When Rb4CdPu3O12 (space group Im-3m, No. 229) is calculated with r²SCAN, the site moments (Pu) is 1.99 μB.

We ran r²SCAN with HSE06 band edges on the O self-interstitial (O_i) in B-type Dy2O3 (remark: further charges may be stable; 4f levels left out) and found that its transition level above valence band (0/-2) is 2.34 eV and its transition level below conduction band (0/-2) is 3.22 eV.